Calculated properties

Zr2NiZn3, (10-10) film, thickness t ≈ 9 Å (ordered-cell indices), Li substitution at the outermost Zn sites | r2SCAN | density of states within about 0.2 eV of the Fermi level: 0.584 states/eV per atom | spin polarisation near the Fermi level: 5.79 % | largest spin moment on one atom: 0.799 μB
Ga3CrTe6 (space group Cm, No. 8) | r²SCAN+rVV10 | volume: 31.0 Å³/atom
Zr26N27 (space group Fm-3m, No. 225), element: N, hole: whole | r²SCAN, with a whole hole | first inflection of the N K edge with a whole hole: 397.4 eV | first peak of the N K edge with a whole hole: 400.0 eV | cross-section at the first peak of the N K edge with a whole hole: 1.426 Mb | tallest peak of the N K edge with a whole hole: 400.0 eV
Ba2FeAgO6 (space group Fm-3m) | WC (remark: not the ground state) | net moment: 0.36 μB/atom
Ba3Ca (space group P-6m2) | HISS | lowest optical phonon at the zone centre (negative if imaginary): 18.35 cm⁻¹
YIrGa4 (space group Cmcm, No. 63) | r2SCAN | interband ε2 (0.5 eV): 48 | interband ε2 (0.75 eV): 44 | interband ε2 (1 eV): 44 | interband ε2 (1.25 eV): 34 | interband ε2 (1.5 eV): 29 | interband ε2 (2 eV): 23
Ca6AlN5 (space group P63/mcm), electrons | r²SCAN+SOC (remark: The undoped crystal's own electrons and holes change the coefficient by 10 μV/K or more up to 10¹⁸ per cm³ at 900 K, and the second set's often at heavier doping and lower temperature too. Those values hang on the gap, and on giving electrons and holes the same relaxation time. r2SCAN usually makes a gap too narrow) | highest power factor over relaxation time (300 K): 2.5 ×10¹⁰ W/(m K² s) | highest power factor over relaxation time (600 K): 7.1 ×10¹⁰ W/(m K² s) | highest power factor over relaxation time (900 K): 13 ×10¹⁰ W/(m K² s)
Mg2MoO4(SeO3) (space group P21, No. 4) | r2SCAN (remark: signs depend on the cell's orientation) | second-harmonic coefficient (d16): 0.82 pm/V | second-harmonic coefficient (d23): 0.29 pm/V | second-harmonic coefficient (d22): -0.24 pm/V | second-harmonic coefficient (d14): -0.03 pm/V
(110)-oriented LaFe4Al8 surface (space group I4/mmm, No. 139), terminated by half a plane of LaFe2, with 2 Al beneath | r2SCAN | tensile surface stress averaged over directions: 1.0 N/m
CsPbFe2Br8 (space group Cm) | r²SCAN+U+rVV10 | nearest neighbours (Fe–Br): 2.34 Å | nearest neighbours (Pb–Br): 2.90 Å | nearest neighbours (Cs–Br): 3.59 Å
AuTe2F (space group Cm, No. 8) | r²SCAN+rVV10 | elastic constant (C11): 42.2 GPa | elastic constant (C12): 25.1 GPa | elastic constant (C13): 26.0 GPa | elastic constant (C22): 117 GPa | elastic constant (C23): 27.5 GPa | elastic constant (C33): 48.6 GPa
In3Al2N2P3 (space group R3m), (11-20) surface, 3.8 Å film | HSE06 | surface electron affinity: 3.41 eV